Q: What does r²SCAN give for tetragonal Y2Sc2BiP [I4mm]?
A: The largest spin moment within a sphere is 0.40 μB.

Q: What does r²SCAN+rVV10 give for non-crystalline 74SiO2·21TiO2·5GeO2 (remark: a learned potential made the glass)?
A: The density is 2.518 g/cm³, the Young's modulus is 64.021 GPa, the mean coordination of the cations is 4.135, the mean bond length is 1.675 Å and the formation energy is -2.953 eV/atom.

Q: What does r²SCAN give for trigonal Ca3Al4Si6 [P-3m1] (remark: metallic, and in good metals electrons carry most of the heat)?
A: The bulk over shear modulus is 1.49, the longitudinal sound speed is 7.15 km/s, the transverse sound speed is 4.26 km/s, the mean sound speed is 4.72 km/s, the Debye temperature is 508 K and the minimum lattice thermal conductivity is 1.1 W/(m K).

Q: What does r²SCAN+U give for orthorhombic Li6NiO4 [Pmmn]?
A: The electron density of states mass is 7.0 m_e, the effective density of conduction states at 300 K is 4.6e+20 per cm³, the distance to the next conduction band of its spin is 0.05 eV, the hole mass is 5.5 m_e, the hole density of states mass is 12 m_e and the effective density of valence states at 300 K is 1e+21 per cm³.

Q: What does r²SCAN give for Na3ReF8 [I4/mmm]?
A: The energy above hull is 6 meV/atom, the cohesive energy is 4.20 eV/atom, the density is 4.75 g/cm³ and the formation energy with spin-orbit coupling is -2.709 eV/atom.

Task: estimate the r²SCAN+rVV10 result for orthorhombic ordered CsK0.5Na0.5S [Ibam].
Answer: distance to the next valence band 0.00 eV

Task: estimate the r²SCAN+U result for orthorhombic Mg14ZnNiO16 [Pmmm].
Answer: elastic constant (C11) 312 GPa, elastic constant (C12) 101 GPa, elastic constant (C13) 99.3 GPa, elastic constant (C22) 312 GPa, elastic constant (C23) 101 GPa and elastic constant (C33) 311 GPa

Q: What does HSE give for La on Ba's site in Ba2Mg(BO3)2 [R-3m]?
A: The transition level above valence band (+1/0) is 5.27 eV, the transition level below conduction band (+1/0) is 1.34 eV, the transition level above valence band (0/-1) is 5.63 eV and the transition level below conduction band (0/-1) is 0.97 eV.

Task: estimate the r²SCAN result for HfRh5Al4 [P4/mmm].
Answer: states at Fermi level with spin-orbit coupling 0.24 per eV per atom and cohesive energy with spin-orbit coupling 5.77 eV/atom

Task: estimate the r²SCAN result for tetragonal DyBi2O4Br [P4/mmm] (remark: 4f levels left out).
Answer: energy above hull 0.0 meV/atom, density 8.65 g/cm³ and formation energy with spin-orbit coupling -2.097 eV/atom

Q: What does r²SCAN give for tetragonal La2Pt3AuGa4 [P-4m2]?
A: The reflectance (450 nm) is 50 %, the reflectance (550 nm) is 52 %, the reflectance (633 nm) is 62 % and the reflectance (650 nm) is 64 %.

Task: estimate the rVV10 result for Pb substituting for Ta in TaS2 [R-3m] (1 in 8).
Answer: substitution energy 3.68 eV

Q: What does r²SCAN give for orthorhombic BaSrCu3AmO7 [Pmm2]?
A: The states at Fermi level with spin-orbit coupling is 0.36 per eV per atom.

Q: What does BEEF-vdW give for tetragonal MnCo3Ga4 [P4/mmm]?
A: The density of states within about 0.4 eV of the Fermi level is 0.554 states/eV per atom, the spin polarisation near the Fermi level is -4.94 % and the largest spin moment on one atom is 2.678 μB.

Task: estimate the r²SCAN result for stillwellite-type CaBPO5.
Answer: mean electronic permittivity 2.79

Q: What does r²SCAN+U+rVV10 give for orthorhombic Rb2CrCl3F [Immm]?
A: The quadrupole coupling size (Cr) is 32.0 MHz, the highest NQR line (Cr) is 16.1 MHz, the field gradient Vzz (F) is 11.6 ×10²¹ V/m² and the field gradient's asymmetry (F) is 0.04.

Q: What does HSE give for cubic CoSi64 [P-43m]?
A: The calculated band gap is 0.00 eV.

Task: estimate the r²SCAN+rVV10 result for orthorhombic As2Te5 [Fdd2].
Answer: density 5.15 g/cm³, energy above competing phases 113 meV/atom and cohesive energy 2.55 eV/atom

Task: estimate the r²SCAN result for BaGeIrO6 [P312] (at 600 K).
Answer: lattice thermal conductivity (a) 3.3 W/(m K), lattice thermal conductivity (b) 3.3 W/(m K) and lattice thermal conductivity (c) 1.7 W/(m K)

Q: What does r²SCAN give for tetragonal Zr5IrCu4 [P4/mmm]?
A: The states at Fermi level with spin-orbit coupling is 0.62 per eV per atom and the cohesive energy with spin-orbit coupling is 5.26 eV/atom.

Q: What does r²SCAN give for tetragonal ZrPd6Zn [P4/mmm]?
A: The elastic constant (C11) is 266 GPa, the elastic constant (C12) is 102 GPa, the elastic constant (C13) is 156 GPa, the elastic constant (C33) is 219 GPa, the elastic constant (C44) is 94.3 GPa and the elastic constant (C66) is 24.6 GPa.

Q: What does rev-vdW-DF2 give for trigonal SbSeBr [P3m1]?
A: The onset of strong absorption (10 per μm) is 1.804 eV, the reflectance at 589 nm is 42.27 %, the refractive index at 589 nm is 4.487, the extinction coefficient at 589 nm is 0.992, the refractive index at 193 nm is 0.802 and the extinction coefficient at 193 nm is 1.531.

Q: What does r²SCAN+rVV10 give for orthorhombic K3NbO2S2 [Fmm2]?
A: The hole mass (along b) is 0.93 m_e, the hole mass (along c) is 0.95 m_e and the hole mass (along a) is 20 m_e.

Q: What does r²SCAN+rVV10 give for the bcc tungsten(110)/tetragonal molybdenum dioxide (100) interface, coincidence cell 2?
A: The work of separation is 3.22 J/m², the shortest distance across is 2.03 Å and the contact potential is -1.16 eV.